Simulation summary

With DFT-r2SCAN, we obtain for P2 Ti1 (space group C2/m) a net magnetic moment of 0.00 μB per formula unit.
Calculations on UPt2Cd2 (space group I4/mmm) with DFT-r2SCAN yield a net magnetic moment of 0.00 μB per formula unit.